Compound	Symmetry	Method	Result
Ga7P3As2Sb2	R3m	GFN1-xTB (tight binding)	unit cell volume (hexagonal axes, 42 atoms) 1037 Å³
CoGe7	P-3m1	r2SCAN meta-GGA	unit cell volume (16 atoms) 314.2 Å³; volume per atom 19.64 Å³
ordered GeSe0.25Te0.75	Pm	GGA-PBEsol	unit cell volume 201.3 Å³; number of atoms in the cell 8
GaAlS3	R-3	r2SCAN meta-GGA	unit cell volume (hexagonal axes, 30 atoms) 531.4 Å³